Calculations on GeSi (space group R-3m) with self-consistent phonons (a learned potential corrected by r2SCAN, on DFT's structure as the potential relaxed it when warm) yield a vibrational free energy at 300 K by SCPH in a potential corrected to r2SCAN of 12.3 meV per atom, a volume at 300 K by SCPH in a potential corrected to r2SCAN of 21.48 Å³ per atom and an anharmonicity σ at 300 K by SCPH in a potential corrected to r2SCAN of 0.15.